Calculated properties

BaIr2P2 (space group I4/mmm) by PET-OMAD-S (machine-learned potential) → unit cell volume (Z = 2) 194.5 Å³
MgZn3Te4 (space group R3m) by r²SCAN → conventional cell volume (hexagonal axes) 715.7 Å³, number of atoms in the cell 24
AlSiCN (space group P3m1) by PET-OMat-S (machine-learned potential) → cell volume 42.36 Å³, number of atoms in the cell 4
Ta8Nb2VMo (space group I4/mmm) by SevenNet-0 (machine-learned potential) → unit-cell volume (24 atoms) 425.1 Å³, volume per atom 17.71 Å³
CuHg2AlSe4 (space group I-42m) by PET-OMat-S (machine-learned potential) → unit-cell volume (Z = 2) 419.0 Å³
Ag3AuSe2 (space group R32) by DFT-LDA → conventional cell volume (hexagonal axes, Z = 3) 375.9 Å³, volume per atom 20.88 Å³
Sc3AlB2N6 (space group Cm) by rev-vdW-DF2 → cell volume (24 atoms) 293.9 Å³
Hf3ZrN4 (space group C2/m) by DFT-LDA → volume of the unit cell 180.4 Å³, number of formula units Z 2
GeTa2O6 (space group C2/c) by HSE → cell volume (Z = 4) 454.3 Å³, volume per atom 12.62 Å³
Sb4As2Se3 (space group P-3m1) by rev-vdW-DF2 → volume of the conventional unit cell (9 atoms) 234.6 Å³, volume per atom 26.07 Å³
KZnAs (space group P-6m2) by r²SCAN → conventional cell volume 79.20 Å³, number of formula units Z 1
Sn3PtS8 (space group R-3m) by vdW-DF → volume of the conventional unit cell (hexagonal axes, 36 atoms) 905.9 Å³